Simulation summary

| Crystal | Symmetry | Theory | Remark | Result |
|---|---|---|---|---|
| actinium titanium oxide (AcTiO₃) | R-3m | r2SCAN+U | - | unit cell volume (hexagonal axes) 195.4 Å³; number of formula units Z 3; volume per atom 13.03 Å³ |
| HgCd3Te4 | Amm2 | PET-OMat-S (machine-learned potential) | - | unit cell volume 584.5 Å³; number of formula units Z 2 |
| cesium cobalt indium fluoride (CsCoInF₆) | Imma | r2SCAN+U | - | unit cell volume 627.5 Å³; number of formula units Z 4 |
| NaLu₂OF₅ | P1 | r2SCAN meta-GGA | - | unit cell volume 103.8 Å³; number of formula units Z 1 |
| magnesium cadmium zinc oxide (Mg₂Cd₃ZnO₆) | C2 | MACE-MPA-0 (machine-learned potential) | - | unit cell volume (Z = 2) 426.4 Å³; volume per atom 17.77 Å³ |
| Li3AgAl4O8 | R-3m | r2SCAN meta-GGA | - | unit cell volume (hexagonal axes) 485.1 Å³; number of atoms in the cell 48 |
| Ta2AgPdAl2 | C2/m | HSE06 hybrid DFT | - | unit cell volume 190.5 Å³; number of atoms in the cell 12 |
| Zr₂Ti₂Hg intermetallic | Cmmm | PET-OMat-S (machine-learned potential) | - | unit cell volume (Z = 4) 407.8 Å³ |
| lithium aluminum zirconium oxide (LiAlZrO₄) | Imma | r2SCAN meta-GGA | - | unit cell volume 309.7 Å³; number of formula units Z 4 |
| barium iron oxide (BaFe₂O₆) | P-31m | LAK | not the ground state | unit cell volume 123.9 Å³; number of formula units Z 1; volume per atom 13.76 Å³ |
| V₂Pd₃Pt₃ intermetallic | Fmmm | DFT (PBEsol) | - | unit cell volume 457.3 Å³; number of atoms in the cell 32; volume per atom 14.29 Å³ |
| K₂SiN₂ | I4/mmm | PET-OMat-S (machine-learned potential) | doubtful: the cell isn't fully relaxed | unit cell volume (Z = 2) 224.7 Å³ |
| palladium monogermanide | P6₃/mmc | PET-OMAD-S (machine-learned potential) | - | unit cell volume 66.05 Å³; number of atoms in the cell 4; volume per atom 16.51 Å³ |
| rubidium niobium vanadium sulfide (Rb₂NbVS₄) | P-6m2 | DFT (PBEsol) | - | unit cell volume 157.9 Å³; number of atoms in the cell 8 |
| BaCdSiS4 | Ama2 | r2SCAN+rVV10 | - | unit cell volume 723.8 Å³; number of formula units Z 4; volume per atom 25.85 Å³ |
| Ca3Fe2O5F2 | I4/mmm | DFT (PBEsol) | doubtful | unit cell volume (Z = 2) 281.7 Å³; volume per atom 11.74 Å³ |
| tantalum cobalt nickel silicide (TaCoNiSi₂) | I-4m2 | DFT (PBEsol) | - | unit cell volume 124.9 Å³; number of atoms in the cell 10 |
| lead mercury telluride (Pb₃Hg₅Te₈) | P3m1 | PET-OMAD-S (machine-learned potential) | - | unit cell volume (Z = 1) 615.6 Å³ |
| GaP₃N₆ | P2₁/c | r2SCAN+rVV10 | - | unit cell volume 456.0 Å³; number of formula units Z 4 |
| BaCu₂BSe₄ | I-42m | r2SCAN meta-GGA | - | unit cell volume 345.4 Å³; number of formula units Z 2 |
| rock-salt SnSb | Fm-3m | DFT-LDA | - | unit cell volume (8 atoms) 220.7 Å³; volume per atom 27.58 Å³ |
| copper bismuth sulfide (CuBiS₂) | R-3m | r2SCAN meta-GGA | - | unit cell volume (hexagonal axes) 326.1 Å³; number of formula units Z 3 |
| YFe2Ga | Pmma | r2SCAN meta-GGA | - | unit cell volume 137.0 Å³; number of atoms in the cell 8 |
| strontium copper tin oxide (SrCuSnO₄) | I4mm | PBE+D3(BJ) | - | unit cell volume 183.3 Å³; number of atoms in the cell 14; volume per atom 13.10 Å³ |